## FeNi3Al4 (P4/mmm), under biaxial strain of -2.4% in the (100) plane
HSE06 hybrid DFT results
calculated band gap: 0.00 eV